amorphous In0.81Zr0.12Ga0.07O1.56 was studied in r²SCAN+rVV10 (remark: a learned potential made the glass), where its mass density equals 6.567 g/cm3, its Young's modulus (Y) equals 102.801 GPa, its mean cationic coordination number ⟨CN⟩ equals 5.578, its mean nearest-neighbour bond distance equals 2.134 Å and its ΔE_f equals -2.042 eV/atom.

CuAu-ordered CuInS2 was studied in DFT (r2SCAN), where its average linear thermal expansivity at T = 300 K equals 9.0 10⁻⁶/K, its linear thermal expansivity α averaged over the range 300–1000 K equals 9.8 10⁻⁶/K, its fully quasi-harmonic thermal expansion coefficient at 300 K equals 9.4 10⁻⁶/K, its thermodynamic Gruneisen parameter (300 K) equals 1.10, its isochoric temperature derivative of pressure at 300 K equals 2.0 MPa/K and its relative volume increase due to zero-point motion equals 0.55 % of volume.

Within r²SCAN+U, Li4MnSi2O7 (Cc) is found to have a ΔH_f of -2.69 eV/atom.

Within DFT (r2SCAN), Rh2Sb (Pnma) is found to have a CIELAB lightness L* of 79, a CIELAB a* (+ red, − green) of -2, a color parameter b* of 5 and a chroma C* of 6.

MnSe (P4/nmm) was studied in r²SCAN + spin-orbit coupling, where its magnetocrystalline anisotropy constant equals 1.08 MJ/m³ and its magnetocrystalline energy equals 0.31 meV per magnetic atom.

MnRh3Ir12 (P4/mmm) was studied in DFT (r2SCAN), where its first-neighbor distance r(Ir–Ir) equals 2.70 Å, its closest Mn–Ir contact distance equals 2.70 Å and its closest Rh–Ir contact distance equals 2.70 Å.

GaTaO4 (Cmmm) was studied in DFT (r2SCAN), where its effective mass of electrons equals 0.72 m0.

Within DFT (r2SCAN), Cs2TlGdF6 (Fm-3m) is found to have a local magnetic moment on Gd of 6.83 μ_B.